Simulation summary

compound, symmetry, system, theory, mid-gap defect formation energy in the most favourable chemical-potential limit [eV], interstitial E_f at E_F = E_g/2 (elemental chemical potential) [eV]
monoclinic Cu2ZnGeTe3S, Cm, Ag interstitial, "the study of a defect (r2SCAN+rVV10, against HSE06's band edges)", 1.00, 0.95